Computed values

r²SCAN gives Ni4Rh3Cu intermetallic [I4/mmm] a M_tot per f.u. of 6.3 Bohr magnetons.
HSE06+D3 gives KAuCO3 [Cmmm] a M_tot per f.u. of 0.00 Bohr magnetons.
HSE predicts that Sc2SeS2 [C2/m] has a M_tot per f.u. of 0.00 Bohr magnetons.
r²SCAN gives wolframite-type zinc tungstate a M_tot per f.u. of 0.00 Bohr magnetons.
r²SCAN gives Hf3Co2Zn3 [P-62m] a M_tot per f.u. of 0.00 Bohr magnetons.
r2SCANh predicts that Y27GeN26 [Fm-3m] (remark: the magnetic order is undecided) has a M_tot per f.u. of 0.63 Bohr magnetons.
r²SCAN gives Heusler Pd2HfAl [Fm-3m] a M_tot per f.u. of 0.00 Bohr magnetons.
GGA-PBEsol predicts that Ni7Zn intermetallic [Fm-3m] (remark: doubtful) has a M_tot per f.u. of 3.05 Bohr magnetons.
LDA gives the yttrium iron cobalt hydride YFe2CoH6 [Amm2] (remark: another spin order may be lower) a M_tot per f.u. of 2.13 Bohr magnetons.
r²SCAN predicts that Ba7Nb(BO3)6 [R-3] has a M_tot per f.u. of 1.00 Bohr magnetons.
LAK predicts that TlAgMnSnI6 [R3] (remark: another spin order may be lower) has a M_tot per f.u. of 5.0 Bohr magnetons.
r²SCAN predicts that the rubidium indium oxide Rb2In4O7 [P-31m] has a M_tot per f.u. of 0.00 Bohr magnetons.
r2SCAN+rVV10 predicts that Tl2Te3 [C2/c] has a M_tot per f.u. of 0.00 Bohr magnetons.
r2SCAN0 gives Ag8Bi7ScF32 [I4/mmm] a M_tot per f.u. of 0.00 Bohr magnetons.
GGA-PBE gives the nickel lead phosphide Ni4PbP10 [R3m] a M_tot per f.u. of 0.00 Bohr magnetons.
r2SCAN+rVV10 predicts that wurtzite-derived Zn2PN3 has a M_tot per f.u. of 0.00 Bohr magnetons.
r2SCAN+U predicts that the potassium sodium molybdenum fluoride KNaMoF6 [P-31c] has a M_tot per f.u. of 2.00 Bohr magnetons.
r²SCAN predicts that BaSrSn6 intermetallic [P-6m2] has a M_tot per f.u. of 0.00 Bohr magnetons.
r²SCAN predicts that V4GeC2Sb [P-6m2] has a M_tot per f.u. of 1.01 Bohr magnetons.
r2SCAN+rVV10 gives (NH4)2S4 [I-42d] a M_tot per f.u. of 0.00 Bohr magnetons.
r²SCAN predicts that HfZnAl intermetallic [Imma] has a M_tot per f.u. of 0.00 Bohr magnetons.
r2SCAN+rVV10 predicts that SrHgI [P4/nmm] has a M_tot per f.u. of 0.00 Bohr magnetons.
GGA-PBEsol predicts that ScTi4Mg5 intermetallic [P4/mmm] (remark: another spin order may be lower) has a M_tot per f.u. of 3.22 Bohr magnetons.
PBEsol+SOC gives the chromium silver telluride CrAg3Te4 [P-43m] (remark: another spin order may be lower) a M_tot per f.u. of 1.25 Bohr magnetons.